* La3Ag2Sn [Cmmm]: DFT (r2SCAN) magnetic transition temperature (MFA) 96 K, Curie-Weiss temperature θ_CW 96 K, spin-wave bandwidth 333 meV
* Na2Ni(SeO4)2·2H2O [P-1]: r²SCAN+U magnetic transition temperature (MFA) 3.9 K, Curie-Weiss temperature θ_CW -4.0 K, spin-wave bandwidth 1.1 meV, speed of the fastest magnons 0.83 km s⁻¹, slowest magnon speed 0.04 km s⁻¹
* weberite-type Ag2ZnFeF7: r²SCAN+U magnetic transition temperature (MFA) 143 K, Curie-Weiss temperature θ_CW -147 K, spin-wave bandwidth 15 meV, speed of the fastest magnons 8.2 km s⁻¹, slowest magnon speed 1.5 km s⁻¹
* TlFeSe2 [C2/m]: DFT (r2SCAN) magnetic transition temperature (MFA) 1920 K, Curie-Weiss temperature θ_CW -2280 K, spin-wave bandwidth 235 meV, speed of the fastest magnons 97 km s⁻¹
* K2CuFeCl6 [Fm-3m]: r²SCAN+U magnetic transition temperature (MFA) 124 K, Curie-Weiss temperature θ_CW -373 K, spin-wave bandwidth 26 meV, speed of the fastest magnons 19 km s⁻¹
* Hf4Fe3Pd [Pmmm]: DFT (r2SCAN) magnetic transition temperature (MFA) 603 K, Curie-Weiss temperature θ_CW 591 K
* KY2MnO5 [Immm]: DFT (r2SCAN) magnetic transition temperature (MFA) 363 K, Curie-Weiss temperature θ_CW -340 K, spin-wave bandwidth 49 meV, speed of the fastest magnons 26 km s⁻¹